{"formula": "tetragonal Au2 Lu1", "sg": "I4/mmm", "xc": "PET-OMAD-S (machine-learned potential)", "remark": "without LO-TO splitting", "highest-frequency Γ mode without LO–TO splitting [cm⁻¹]": 123}
{"formula": "orthorhombic Mg1 O2 Zn1", "sg": "Pna2₁", "xc": "DFT (r2SCAN)", "remark": "without LO-TO splitting", "highest-frequency Γ mode without LO–TO splitting [cm⁻¹]": 578}
{"formula": "Ba2PbO3", "sg": "Cm", "xc": "DD-r2SCANH with spin-orbit coupling", "calculated bandgap [eV]": 4.0}
{"formula": "trigonal Al3 As1 P2", "sg": "P3m1", "xc": "HSE06@PBE", "calculated direct band gap [eV]": 3.203}
{"formula": "tetragonal Ga1 Mn1 O5 Sr2", "sg": "P4/mmm", "case": "double counting: following, kelvin: 600", "xc": "PBEsol+DMFT at 600 K", "smaller of the magnetic-ion shares of the valence and conduction band edge states in DMFT, taken as 0 when no gap exists or a wide band sets it [%]": 50, "mean persistent Mn moment (DMFT) [μB]": 3.9}
{"formula": "cubic Cr4 Li1 Ni1 S8", "sg": "F4̄3m", "case": "transition: Curie", "xc": "r2SCAN linear response", "linear-response Curie–Weiss temperature ΘCW [K]": -112, "width of the magnon spectrum calculated by linear response [meV]": 212, "Dsw (linear response) [meV Å²]": 440}
{"formula": "hexagonal Hg1 K1 Sn1", "sg": "P6₃/mmc", "xc": "r2SCAN+rVV10", "integrated solar absorptance A_sol of an optically flat surface [%]": 56, "LSPR quality factor −ε′/ε″ (λ = 1064 nm)": 0.00, "R(1064 nm) [%]": 35, "visible light transmittance of a film 10 nm thick [%]": 24, "ΔR between polarizations at 1064 nm [points]": 15}
{"formula": "orthorhombic Cr1 Cs2 O2", "sg": "Cmcm", "xc": "DFT (r2SCAN)", "density ρ [g/cc]": 4.78, "E_coh [eV/atom]": 3.60}